DFT results

At the r²SCAN+rVV10 level, Pt2SnVSe6 [P63/mcm] shows a mean atomic volume of 24 Å³/atom.
According to r²SCAN+rVV10, Y4BiTe3 [Cmmm] has a DOS(EF) (with SOC) of 0.52 per eV per atom.
According to r²SCAN, K2Ti(IO3)6 [R-3] has an average frequency weighted by the K partial VDOS of 112 cm^-1, an average frequency weighted by the Ti partial VDOS of 301 cm^-1, an average frequency weighted by the I partial VDOS of 192 cm^-1 and an average frequency weighted by the O partial VDOS of 406 cm^-1.
According to r²SCAN+rVV10 with HSE06 band edges, an orthorhombic Bi2Al4O9(010)/hexagonal zinc oxide (11-20) stack has a valence band discontinuity ΔEv (positive if higher in Bi2Al4O9) of 0.0262 eV and a conduction band discontinuity ΔEc (positive if higher in Bi2Al4O9) of 1.36 eV.
At the r²SCAN level, ScGe [Pnma] shows a shear modulus G of 69 GPa and a modulus of elasticity in tension of 167 GPa.
According to r²SCAN, Cu2BeSiS4 [I-42m] (remark: without LO-TO splitting) has a highest optical phonon frequency at Γ of 570 cm^-1.
At the r²SCAN+rVV10 level, 57ZnO-43SnO2 glass (mol%) (remark: a learned potential made the glass; this method failed its lab check; its conductivities tend to be low) shows an Allen–Feldman thermal conductivity κAF at T = 600 K of 0.921 W/m-K.
At the HSE06 level, KCuAsCl6 [C2] shows a calculated band-gap energy of 2.3 eV.
According to r²SCAN, CoRh2IrAl4 [R-3m] has a magnetization M of 0.0 μB/atom.
At the r²SCAN + SOC level, holes in SrWO4 [P4/nbm] shows a S (300 K, doping 1e+18 cm⁻³) of 801 uV/K, a S (300 K, doping 1e+19 cm⁻³) of 603 uV/K, a S (300 K, doping 1e+20 cm⁻³) of 406 uV/K and a S (300 K, doping 1e+21 cm⁻³) of 213 uV/K.
At the r²SCAN level, TaPd2Pt8 [C2/m] shows a shear modulus G of 80.6 GPa, a modulus of elasticity in tension of 218 GPa, a Poisson's ratio of 0.35, a mass density of 19.2 g/cm³, a bulk modulus under hydrostatic loading of 250 GPa and a universal anisotropy index (5G_V/GR + KV/KR − 6) of 0.57.
At the r²SCAN level, Y3RhGa3 [C2/m] shows a calculated band-gap energy of 0.0 eV.